According to PET-OMat-S (machine-learned potential), Si5GeSn4 (space group I-4m2) (at 4 GPa) has a lowest zone-centre optic mode frequency (negative when imaginary) of 54.88 1/cm.